Within OFR2, Ba2O6ScZr in Fm-3m, cubic is found to have a cell volume (Z = 4) of 582.1 Å³.

Within revPBE, GeNNaO in R3m, rhombohedral is found to have a unit-cell volume (hexagonal axes) of 243.2 Å³ and a number of atoms in the cell of 12.

Within DFT (r2SCAN), Ca3ScPd12Ge2 in P21/m is found to have a cell volume V (36 atoms) of 630.7 Å³.

Within DFT-PBEsol, Zr3Ti2Sn3C in P63/mcm is found to have a volume of the conventional unit cell (Z = 2) of 328.5 Å³.

ScPtNiSn in F-43m was studied in vdW-DF3-opt1, where its volume of the conventional unit cell (16 atoms) equals 259.4 Å³.

Within DFT (r2SCAN), MnMoNbV in P4_2/mmc, tetragonal (remark: doubtful: a missing or small moment may come from starting with too little spin, or none) is found to have a volume of the conventional unit cell (Z = 2) of 114.5 Å³.

Within PBEsol+D3(BJ), CaZn2P2 in P-3m1 is found to have a volume of the conventional unit cell (Z = 1) of 88.99 Å³.

Within DFT (r2SCAN), NaPbGaF6 in P312 is found to have a unit cell volume (Z = 1) of 133.2 Å³.

SrMg6InGa in P4mm was studied in BLYP, where its unit cell volume (Z = 1) equals 232.8 Å³.

Within r2SCAN+D3, Na2O2 in P-62m, hexagonal is found to have a unit cell volume (Z = 3) of 142.4 Å³.

Ag6Mg3P4S16 in Pc, monoclinic was studied in r2SCAN+rVV10, where its unit cell volume equals 1229 Å³ and its number of atoms in the cell equals 58.

LuHfZr2N in P4/mmm was studied in PET-MAD-S 1.6 (machine-learned potential), where its conventional cell volume (5 atoms) equals 96.59 Å³.